Computed values

* titania-B(100), on: cation: r2SCAN+U E_ads (NH3, metal/metalloid ion site) -1.08 eV
* Fe2SiO4 (R-3), (11-20) surface, on: cation: r2SCAN+U E_ads (NH3, metal/metalloid ion site) -1.36 eV